Task: estimate the r2SCAN+U result for CoCsO₈Re₂ (space group C2/m, no. 12).
Answer: magnetisation 0.10 T

Q: What does r²SCAN give for Y4RuPd (space group C2/c)?
A: The magnetisation is 0.021 T and the spin polarisation at Fermi level is 6 %.

Task: estimate the r2SCAN+U result for Ca2Fe3Sb(PO4)6 (space group R3).
Answer: magnetisation 0.13 T

Q: What does r2SCAN+rVV10 give for Al₂EuSe₄ (space group Cccm, no. 66)?
A: The magnetisation is 0.45 T.

Q: What does r2SCAN+U give for Li₂MoO₈P₂ (space group Cc, no. 9)?
A: The magnetisation is 0.14 T.

Q: What does r2SCAN+U give for Cs₂F₁₂V₃Zn (space group R3̄m, no. 166)?
A: The magnetisation is 0.29 T and the spin polarisation at Fermi level is 100 %.

Q: What does r²SCAN give for B₅CuLuO₁₀ (space group Ibam, no. 72)?
A: The magnetisation is 0.071 T.

Task: estimate the r²SCAN result for C₂O₆Y (space group I4̄2d, no. 122).
Answer: magnetisation 0.11 T and spin polarisation at Fermi level -100 %

Q: What does r²SCAN give for MoFe4 (space group I4/m)?
A: The magnetisation is 1.69 T and the spin polarisation at Fermi level is 11 %.

Task: estimate the r²SCAN result for Al₉Pt₃Sc₂ (space group C2/c, no. 15).
Answer: magnetisation 0.053 T and spin polarisation at Fermi level 87 %

Q: What does r2SCAN+rVV10 give for I₈LiSc₃ (space group R3̄m, no. 166)?
A: The magnetisation is 0.057 T and the spin polarisation at Fermi level is 99 %.

Task: estimate the r²SCAN result for Ti2NbZn (space group I4/mmm).
Answer: magnetisation 0.12 T and spin polarisation at Fermi level 11 %

Task: estimate the r²SCAN result for ordered Zr₀.₅Ti₀.₅Co₂ (space group F4̄3m, no. 216).
Answer: magnetisation 0.60 T and spin polarisation at Fermi level 8 %

Q: What does r²SCAN give for Y4In2O (space group P21/m)?
A: The magnetisation is 0.016 T and the spin polarisation at Fermi level is 32 %.

Q: What does r²SCAN give for FeGeMn (space group Pnma, no. 62)?
A: The magnetisation is 1.61 T and the spin polarisation at Fermi level is 9 %.

Task: estimate the r²SCAN result for Na2CuF4 (space group P21/c).
Answer: magnetisation 0.14 T

Q: What does r²SCAN give for Co5Ni2Pt (space group Pmmn)?
A: The magnetisation is 1.43 T and the spin polarisation at Fermi level is -59 %.

Q: What does r2SCAN+U give for Ba3CrPu2O9 (space group P3m1)?
A: The magnetisation is 0.20 T.

Task: estimate the r²SCAN result for Cr₃Mg₂MnS₈ (space group R3̄m, no. 166).
Answer: magnetisation 0.57 T and spin polarisation at Fermi level 100 %

Q: What does r²SCAN give for Al₂BaCu (space group R3m, no. 160)?
A: The magnetisation is 0.039 T and the spin polarisation at Fermi level is -33 %.

Q: What does r2SCAN+U give for Co2ScSnO6 (space group R3)?
A: The magnetisation is 0.33 T.

Q: What does r²SCAN give for Cu₂Hf₂TiZn₅ (space group P4/mbm, no. 127)?
A: The magnetisation is 0.086 T and the spin polarisation at Fermi level is -1 %.

Q: What does r²SCAN give for Ba4IrIn (space group C2/c)?
A: The magnetisation is 0.003 T and the spin polarisation at Fermi level is 34 %.

Q: What does r2SCAN+rVV10 give for CrS₅SeTa₂ (space group Cm, no. 8)?
A: The magnetisation is 0.13 T and the spin polarisation at Fermi level is -100 %.

Q: What does r2SCAN+rVV10 give for Cs2EuI2Cl2 (space group I4/mmm)?
A: The magnetisation is 0.27 T.

Q: What does r²SCAN give for ZrTiFe4 (space group F-43m)?
A: The magnetisation is 0.95 T and the spin polarisation at Fermi level is 8 %.

Task: estimate the r²SCAN result for Fe₂Ga₃La₃ (space group C2/m, no. 12).
Answer: magnetisation 0.22 T and spin polarisation at Fermi level -9 %

Task: estimate the r²SCAN result for AlS₅Sr₂Zr (space group Cmc2₁, no. 36).
Answer: magnetisation 0.023 T and spin polarisation at Fermi level 63 %

Task: estimate the r2SCAN+rVV10 result for RbSeTeU (space group R3m, no. 160).
Answer: magnetisation 0.25 T

Q: What does r²SCAN give for B₄Fe (space group P6₃/mmc, no. 194)?
A: The magnetisation is 0.36 T and the spin polarisation at Fermi level is -35 %.

Task: estimate the r2SCAN+U result for NbO₂₄P₆W₃ (space group P1, no. 1).
Answer: magnetisation 0.12 T

Task: estimate the r²SCAN result for EuVO4 (space group I41/a).
Answer: magnetisation 0.95 T